compound, symmetry, method, remark, total magnetic moment per formula unit [μB]
B2 OsSi, -, r2SCAN, -, 0.00
La5AgBi3, P63/mcm, r2SCAN+rVV10, -, 1.65
Sc14HfNb, Amm2, r2SCAN, -, 5.81
MnPtNi2, Pmmm, PBEsol, not the ground state; doubtful, 3.87
NbMoGe2Sb2, Pmma, r2SCAN, -, 0.00
ZnInON, P3m1, r2SCAN, -, 0.00
Ta2N3, C2/m, r2SCAN, -, 0.00
Ni3S2, R32, optB88-vdW, -, 0.00
CaZn2P2, P-3m1, r2SCAN+rVV10, -, 0.00
TaTi2Co8Ni, Pmm2, PBE, another spin order may be lower, 6.11
Cs4ZnSe3, P-1, r2SCAN+rVV10, -, 0.00
PdFe2, C2/c, PBEsol, another spin order may be lower, 5.77
C16H8Cl2N6NiO4, P-1, r2SCAN+rVV10, -, 2.00
Cu2ZrTe3, C2/m, PBEsol, -, 0.00
Heusler Ni2MnSn, Fm-3m, PBEsol, -, 3.99
NaCd2, Fd-3m, LDA, -, 0.00
GeSeS2, P-1, r2SCAN, -, 0.00
CoNi3, P4/nmm, r2SCAN, -, 4.01
Li3NbO4, P2/c, HSE06, -, 0.00
CsSc9Ir8Pt4Al5Te2, Pmmm, r2SCAN, -, 0.00
bonshtedtite (Na3Fe(CO3)(PO4)), -, r2SCAN+U, -, 0.00
Ca4EuO5, P4/nmm, r2SCAN, the magnetic order is undecided, 7.0
Ta3Al2N, P4132, r2SCAN, -, 0.00
Ba3Ta2S7, I4/mmm, r2SCAN, -, 0.00
Ni8Pt2Ge, C2/m, r2SCAN, -, 4.93
PdMn3B2, Fmm2, r2SCAN, another spin order may be lower, 9.83
NaLiCuF6, P-31m, PBEsol, another spin order may be lower, 1.82
MnPtFe6, P4/mmm, LDA, doubtful; another spin order may be lower, 6.89
AlAsO4, C2221, r2SCAN, -, 0.00
Lu3Ni2Ge3, Cmcm, PBE, -, 0.00
V3SnO8, P2, LDA+U, -, 3.0
V11S20, C2/m, r2SCAN, the magnetic order is undecided, 15.00